Calculated properties

Ga4AlInN6 (Cmmm) by HISS → calculated energy gap 2.09 eV
AgAuCl4 (C2/c) by rVV10 → calculated energy gap 0.42 eV
HgZn2S3, (11-20) film, about 8 Å thick (on the ordered crystal's own axes) by HSEsol → calculated energy gap 2.65 eV
Cs2Rb3LiF6 (C2) by DFT-HSE06 → calculated energy gap 6.77 eV
In5Al2GaN8 (Cm) by DFT-HSE06 → calculated energy gap 1.38 eV
K2AsTe2 (Pnma) by r²SCAN+rVV10 → calculated energy gap 1.23 eV
BaLaPt2Sb2 (P-3m1) by r²SCAN+rVV10 → calculated energy gap 0.00 eV
BaLuCuS3 (Cmcm) by DFT-r2SCAN → calculated energy gap 1.39 eV